{"formula": "MgAg2Ga5", "sg": "Pbam", "xc": "r2SCAN", "ε_1 at 633 nm": -29, "imaginary part of the dielectric function at 633 nm": 27}
{"formula": "Ba2Pd4Bi3Sb", "sg": "P-4m2", "xc": "r2SCAN+rVV10", "ε_1 at 633 nm": -4.6, "imaginary part of the dielectric function at 633 nm": 8.6}
{"formula": "MgNiPdGa", "sg": "F-43m", "xc": "r2SCAN", "ε_1 at 633 nm": -3.3, "imaginary part of the dielectric function at 633 nm": 8.8}
{"formula": "ScHf₂Pd₃", "sg": "P4/mmm", "xc": "r2SCAN", "ε_1 at 633 nm": -6.7, "imaginary part of the dielectric function at 633 nm": 7.3}
{"formula": "Zr₃RhO", "sg": "Cmcm", "xc": "r2SCAN", "ε_1 at 633 nm": -0.85, "imaginary part of the dielectric function at 633 nm": 20}
{"formula": "Y₃Sc₂Al₃", "sg": "Immm", "xc": "r2SCAN", "ε_1 at 633 nm": 2.8, "imaginary part of the dielectric function at 633 nm": 25}
{"formula": "MgIn₉Bi₂", "sg": "P4/mmm", "xc": "r2SCAN", "ε_1 at 633 nm": -36, "imaginary part of the dielectric function at 633 nm": 23}
{"formula": "LiSr₂Pt₄Ge₃", "sg": "P-4m2", "xc": "r2SCAN", "ε_1 at 633 nm": -6.6, "imaginary part of the dielectric function at 633 nm": 10}
{"formula": "Sr₇Bi₃N₂", "sg": "Cmmm", "xc": "r2SCAN+rVV10", "ε_1 at 633 nm": 8.9, "imaginary part of the dielectric function at 633 nm": 3.1}
{"formula": "CaAg₂P₂", "sg": "I4/mmm", "xc": "r2SCAN", "ε_1 at 633 nm": 4.5, "imaginary part of the dielectric function at 633 nm": 13}
{"formula": "NiPt3", "sg": "C2/m", "xc": "r2SCAN", "ε_1 at 633 nm": -18, "imaginary part of the dielectric function at 633 nm": 25}
{"formula": "Hf₂Pt₉Cu", "sg": "P4/mmm", "xc": "r2SCAN", "ε_1 at 633 nm": 9.5, "imaginary part of the dielectric function at 633 nm": 39}
{"formula": "LaAuSn₂", "sg": "Immm", "xc": "r2SCAN", "ε_1 at 633 nm": 2.8, "imaginary part of the dielectric function at 633 nm": 20}
{"formula": "SrPt12B6", "sg": "R-3m", "xc": "r2SCAN", "ε_1 at 633 nm": 1.1, "imaginary part of the dielectric function at 633 nm": 19}
{"formula": "Sc₃In₂Se₆", "sg": "C2/m", "xc": "r2SCAN+rVV10", "ε_1 at 633 nm": 10, "imaginary part of the dielectric function at 633 nm": 4.4}
{"formula": "Sc₂Mg₂InGa", "sg": "P-6m2", "xc": "r2SCAN", "ε_1 at 633 nm": -3.0, "imaginary part of the dielectric function at 633 nm": 15}